First-principles data

* GaIn5As3Sb3 in Pmm2, ε_[100] = +1.2%, uniaxial: r2SCAN meta-GGA maximum distance from Sb to its first-shell neighbors 2.837 angstrom, mean transverse strain ε_trans -0.317 %